Simulation summary

* trigonal Ba6RhPtAu in P-31c, trigonal: DFT (r2SCAN) elastic tensor component C11 34.4 GPa, elastic tensor component C12 15.9 GPa, elastic tensor component C13 12.9 GPa, elastic tensor component C33 31.0 GPa, elastic tensor component C44 8.8 GPa, elastic tensor component C15 1.0 GPa
* tetragonal Nb2FePtSn2 in I-42d, tetragonal: DFT (r2SCAN) elastic tensor component C11 277 GPa, elastic tensor component C12 123 GPa, elastic tensor component C13 115 GPa, elastic tensor component C33 279 GPa, elastic tensor component C44 71.4 GPa, elastic tensor component C66 60.9 GPa
* Cu2NiSnS4 in P1: DFT (r2SCAN) elastic tensor component C44 45.5 GPa, elastic tensor component C55 37.9 GPa, elastic tensor component C66 32.7 GPa, elastic tensor component C14 -3.7 GPa, elastic tensor component C15 2.1 GPa, elastic tensor component C16 -4.4 GPa
* Rb2Sb4O11 in C2/m: DFT (r2SCAN) elastic tensor component C44 28.6 GPa, elastic tensor component C55 50.7 GPa, elastic tensor component C66 36.6 GPa, elastic tensor component C15 33.6 GPa, elastic tensor component C25 7.2 GPa, elastic tensor component C35 7.3 GPa
* monoclinic MgWO4 in C2/c, monoclinic: DFT (r2SCAN) (remark: elastically unstable) elastic tensor component C44 61.5 GPa, elastic tensor component C55 83.6 GPa, elastic tensor component C66 -14.3 GPa, elastic tensor component C15 10.4 GPa, elastic tensor component C25 -7.7 GPa, elastic tensor component C35 -8.4 GPa
* orthorhombic BaO3 in Aea2, orthorhombic: DFT (r2SCAN) elastic tensor component C44 11.4 GPa, elastic tensor component C55 19.7 GPa, elastic tensor component C66 22.9 GPa
* orthorhombic Rb2CoSe2 in Ibam, orthorhombic: r2SCAN+rVV10 elastic tensor component C11 39.1 GPa, elastic tensor component C12 16.7 GPa, elastic tensor component C13 15.3 GPa, elastic tensor component C22 47.4 GPa, elastic tensor component C23 9.6 GPa, elastic tensor component C33 55.8 GPa
* monoclinic CrTi2Se4 in C2/m, monoclinic: DFT (r2SCAN) elastic tensor component C11 119 GPa, elastic tensor component C12 34.9 GPa, elastic tensor component C13 40.2 GPa, elastic tensor component C22 138 GPa, elastic tensor component C23 36.6 GPa, elastic tensor component C33 117 GPa